DFT results

cubic TiAl₇ intermetallic (Fm3̄m, No. 225) | WC | conventional cell volume: 510.7 Å³ | number of atoms in the cell: 32
monoclinic Cu₈TiPt₂ intermetallic (Cm, No. 8) | EAM (force field) | volume of the conventional unit cell: 270.0 Å³ | number of formula units Z: 2
rhombohedral BiScSe₂Te (R3m, No. 160) | PET-OMat-S+D3(BJ) (machine-learned potential) | volume of the unit cell (hexagonal axes): 406.2 Å³ | number of formula units Z: 3
monoclinic TiHfCu₃LiO₆ (C2, No. 5) | HSE06 | unit cell volume (24 atoms): 289.0 Å³
chalcopyrite GaP₀.₅As₀.₅ | SCAN | cell volume V: 345.9 Å³ | number of atoms in the cell: 16 | volume per atom: 21.62 Å³
triclinic C₂₀H₃₂Cl₉In₃P₄ (P1, No. 1) | r2SCAN+rVV10 | volume of the unit cell (68 atoms): 931.6 Å³
orthorhombic Ti₃Nb₃Pt₂ intermetallic (Pmm2, No. 25) | PBEsol | volume of the unit cell: 129.6 Å³ | number of formula units Z: 1
rhombohedral nickel monoxide (R3̄m, No. 166) | rigid-ion Morse (force field) | unit cell volume (hexagonal axes): 55.16 Å³ | number of atoms in the cell: 6
tetragonal LuFe₄Al₈ intermetallic (I4/mmm, No. 139) | r2SCAN | unit-cell volume (Z = 2): 373.4 Å³ | volume per atom: 14.36 Å³
monoclinic tricalcium dinitride (C2/m, No. 12) | HSE06 | conventional cell volume (Z = 6): 515.2 Å³ | volume per atom: 17.17 Å³
VCoGe (P63/mmc) | AM05 | unit cell volume (Z = 2): 72.49 Å³
trigonal indium aluminum antimonide InAl₂Sb₃ (P3m1, No. 156) | PET-MAD-S 1.6 (machine-learned potential) | cell volume: 187.5 Å³ | number of formula units Z: 1 | volume per atom: 31.25 Å³
monoclinic La₅CoAg intermetallic (C2/c, No. 15) | r2SCAN | unit cell volume: 852.6 Å³ | number of formula units Z: 4
GdAg2 (I4/mmm) | AM05 | unit-cell volume (6 atoms): 126.6 Å³
tetragonal Ti₂Ru intermetallic (I4/mmm, No. 139) | r2SCAN+rVV10 | volume of the unit cell (Z = 2): 90.27 Å³ | volume per atom: 15.04 Å³
tetragonal tantalum cobalt silicide Ta₄CoSi (P4/mcc, No. 124) | PBEsol | conventional cell volume: 186.6 Å³ | number of atoms in the cell: 12